DFT results

According to r2SCAN, Ga1 In7 Mg4 (P-1, no. 2) has a volume per atom of 23.2 Å³ per atom. At the r2SCAN level, Cl1 Cs2 H3 Pd1 (Amm2, no. 38) shows a volume per atom of 25.0 Å³ per atom. According to r2SCAN, TiWCr4 (F-43m) has a volume per atom of 13.0 Å³ per atom. According to r2SCAN, InBiSe2 (R-3m) has a volume per atom of 28.7 Å³ per atom.